{"compound": "intermetallic Mn2ZnGa", "space_group": "I4/mmm", "method": "PBEsol", "unit-cell volume (16 atoms) [Å³]": 200.4}
{"compound": "SrCoRhSi2", "space_group": "I-4m2", "method": "r²SCAN", "volume of the conventional unit cell [Å³]": 173.0, "number of atoms in the cell": 10}
{"compound": "Al2Co3NiPtTi3", "space_group": "Cm", "method": "r²SCAN", "unit cell volume (Z = 2) [Å³]": 266.2, "volume per atom [Å³]": 13.31}
{"compound": "ordered W0.5Mo0.5O3", "space_group": "P4mm", "method": "PET-OMAD-S (machine-learned potential)", "cell volume (8 atoms) [Å³]": 111.6}
{"compound": "vanadium molybdenum oxide V2MoO5", "space_group": "C2/c", "method": "r2SCAN+U", "unit-cell volume (Z = 20) [Å³]": 1704}
{"compound": "C6H11BrN2O", "space_group": "P-1", "method": "r2SCAN+rVV10", "cell volume V (42 atoms) [Å³]": 397.7}
{"compound": "Ag6F2SSe", "space_group": "P1", "method": "r²SCAN", "volume of the conventional unit cell [Å³]": 187.1, "number of atoms in the cell": 10}
{"compound": "RhAgZn2", "space_group": "P4/mmm", "method": "r²SCAN", "conventional cell volume [Å³]": 56.88, "number of formula units Z": 1}
{"compound": "rock-salt HfN", "space_group": "Fm-3m", "method": "vdW-DF2", "unit cell volume (8 atoms) [Å³]": 99.36, "volume per atom [Å³]": 12.42}
{"compound": "Zr6AlGa2N3", "space_group": "C2/m", "method": "PBEsol", "unit cell volume (24 atoms) [Å³]": 380.3, "volume per atom [Å³]": 15.84}
{"compound": "mercury zinc oxide HgZn2O3", "space_group": "Cm", "method": "PBE", "unit cell volume (24 atoms) [Å³]": 338.6}
{"compound": "BCNiY", "space_group": "P4/nmm", "method": "r²SCAN", "unit-cell volume (8 atoms) [Å³]": 96.32}